We ran HSE06 on the (001) facet of monoclinic O5VY2 (C2/c) (YO-terminated, with O beneath, from the bulk band edges) and found that its surface ionization potential (IP) is 4.58 eV. When the (100) surface of Ba2Sr2Bi2O (I4/mmm) (ending in Ba2Sr2Bi2O over Ba2Sr2Bi2O, from the bulk band edges) is calculated with HSE06, the surface ionization potential (IP) is 3.29 eV. We ran HSE06 on the (001) facet of monoclinic Ag3P2S8Y (C2/c) (S-terminated, with 2 S, P and S beneath, from the bulk band edges) and found that its surface ionization potential (IP) is 7.19 eV. We ran r2SCAN+U+rVV10 on the (0001) surface of NiMoO4 (R-3) and found that its surface ionization potential (IP) is 8.81 eV. We ran r2SCAN on the (001) facet of monoclinic LuO9Ru3 (P21/m) (O-terminated, with 2 Ru beneath, from the bulk band edges) and found that its surface ionization potential (IP) is 5.47 eV. We ran r2SCAN on the (10-10) facet of hexagonal Al2BaO4 (P6322) (Ba2O2-terminated, with Al2O beneath, from the bulk band edges) and found that its surface ionization potential (IP) is 5.10 eV. We ran r2SCAN on the (10-1) facet of pseudowollastonite-type BaGeO3 (C2/c) and found that its surface ionization potential (IP) is 6.18 eV. When the (11-20) surface of In6WO12 (R-3) (ending in In over O, O, In and O, from the bulk band edges) is calculated with HSE06, the surface ionization potential (IP) is 6.80 eV.